{"compound": "Cu4CoSn2S7", "space_group": "C2", "method": "MACE-MPA-0 (machine-learned potential)", "remark": "not the ground state", "conventional cell volume (Z = 2) [Å³]": 556.3, "volume per atom [Å³]": 19.87}
{"compound": "intermetallic LaCu₂", "space_group": "#191", "method": "DFT-LDA", "unit cell volume (Z = 1) [Å³]": 57.33, "volume per atom [Å³]": 19.11}